DFT results

compound  space group  method  result
CaHfCu4Al2  P-6m2  MACE-MPA-0 (machine-learned potential)  unit cell volume (8 atoms) 134.7 Å³
Fr2Hf(BO3)2  R-3m  DFT-r2SCAN  unit cell volume (hexagonal axes) 604.2 Å³; number of formula units Z 3